Computed values

PBEsol predicts that KLiSb2F12 (R-3m, No. 166) has a cell volume V (hexagonal axes, 48 atoms) of 888.5 Å³.

rigid-ion Morse (force field) gives MgZnO2 (R3m, No. 160) a cell volume V (hexagonal axes) of 285.1 Å³ and a number of atoms in the cell of 24.

PBEsol predicts that NdCuSi (I41md, No. 109) has a cell volume V of 235.4 Å³ and a number of formula units Z of 4.

r2SCAN+rVV10 gives PtAuInTe3 (Cmcm, No. 63) a cell volume V (24 atoms) of 598.6 Å³.

r2SCAN gives MnFeAl (I4mm, No. 107) a cell volume V (6 atoms) of 79.68 Å³ and a volume per atom of 13.28 Å³.

PBEsol gives Ga5In3P8 (P3m1, No. 156) a cell volume V of 352.6 Å³ and a number of atoms in the cell of 16.

r2SCAN gives ScTiCo2 (Cmmm) (remark: doubtful) a cell volume V (Z = 2) of 115.1 Å³ and a volume per atom of 14.39 Å³.

r2SCAN+D4+SOC predicts that HgSiF6 (R-3, No. 148) has a cell volume V (hexagonal axes, 24 atoms) of 293.0 Å³ and a volume per atom of 12.21 Å³.

r2SCAN+rVV10 predicts that CsAcMgTe3 (P21/m, No. 11) has a cell volume V of 522.8 Å³, a number of atoms in the cell of 12 and a volume per atom of 43.57 Å³.

PET-OMAD-S (machine-learned potential) gives ZrTaAg (P4/nmm, No. 129) a cell volume V (Z = 2) of 111.9 Å³.

PBEsol predicts that epsilon-Cu3Sn (Pmmn, No. 59) has a cell volume V (8 atoms) of 111.1 Å³.

BEEF-vdW gives SeAsPO6F2 (P3) a cell volume V of 159.1 Å³ and a number of atoms in the cell of 11.